DFT-PBEsol run on intermetallic NiMn (space group Pmmn) finished: unit cell volume = 41.12 Å³, number of atoms in the cell = 4, volume per atom = 10.28 Å³
DFT-r2SCAN run on Ir2Ga (space group Pbam) finished: unit cell volume (Z = 4) = 168.6 Å³
r2SCAN+rVV10 run on Y₂Sc₂AlN₅ (yttrium scandium aluminum nitride) (space group R-3m) finished: unit cell volume (hexagonal axes) = 359.1 Å³, number of formula units Z = 3
DFT-r2SCAN run on intermetallic Ba₄Mg₃Ag (space group P4/mmm) finished: unit cell volume = 318.9 Å³, number of formula units Z = 1
MACE-MPA-0 (machine-learned potential) run on orthorhombic calcium titanium oxide finished: unit cell volume (20 atoms) = 229.1 Å³, volume per atom = 11.46 Å³
DFT-PBEsol run on HfGe2SiO8 (space group C2) finished: unit cell volume = 407.2 Å³, number of formula units Z = 2
DFT-PBEsol run on TaNi₂B₄ (tantalum nickel boride) (space group Immm) finished: unit cell volume = 118.9 Å³, number of formula units Z = 2, volume per atom = 8.491 Å³
MACE-MPA-0 (machine-learned potential) run on Lu3HfPd4 (space group Cm) finished: unit cell volume = 331.7 Å³, number of formula units Z = 2
r2SCAN+U run on Cs₂NiAuO₄ (cesium nickel gold oxide) (space group P-1) finished: unit cell volume (Z = 2) = 374.6 Å³
PET-OMat-S (machine-learned potential) run on C1 N1 V1 Zr1 (space group R3m) finished: unit cell volume (hexagonal axes, Z = 3) = 129.0 Å³, volume per atom = 10.75 Å³
r2SCAN+rVV10 run on CsYbCl3 (space group Pm-3m) finished: unit cell volume (5 atoms) = 154.1 Å³
r2SCAN+rVV10 run on KAgTe (potassium silver telluride) (space group P6₃/mmc) finished: unit cell volume = 184.1 Å³, number of atoms in the cell = 6, volume per atom = 30.68 Å³